Simulation summary

According to DFT (r2SCAN), Ti2CrSi6 (C222) has a total spin moment per formula unit of 0.00 μB.

According to r2SCAN+rVV10, Mg2Sc2O5 (Cmcm) has a total spin moment per formula unit of 0.00 μB.

According to r2SCAN+U, NbV2O6 (P1) has a total spin moment per formula unit of 0.00 μB.

At the DFT (r2SCAN) level, Ho3Ag4Sn4 (Immm) (remark: 4f moments left out) shows a total spin moment per formula unit of 0.00 μB.

At the DFT (r2SCAN) level, NaTi(CN2)2 (R-3m) (remark: the magnetic order is undecided) shows a total spin moment per formula unit of 1.00 μB.

At the DFT-PBEsol level, CoFePtNi9 (P4mm) (remark: another spin order may be lower) shows a total spin moment per formula unit of 10.55 μB.

At the r2SCAN+rVV10 level, Pb2I3Br (R3m) shows a total spin moment per formula unit of 0.00 μB.

At the hybrid DFT (HSE06) level, Na2FeO3 (C2) shows a total spin moment per formula unit of 0.00 μB.

At the DFT (r2SCAN) level, MnFeCo2Ni6 (Pm) (remark: another spin order may be lower) shows a total spin moment per formula unit of 14.22 μB.

According to DFT (r2SCAN), Mn3Ir3Co3Pb2Si (Imm2) (remark: another spin order may be lower) has a total spin moment per formula unit of 15.38 μB.

According to DFT (r2SCAN), Ce2PuS6 (Immm) has a total spin moment per formula unit of 0.00 μB.

At the HSE12s level, CoRuPd2Si2 (P-4m2) (remark: another spin order may be lower) shows a total spin moment per formula unit of 2.73 μB.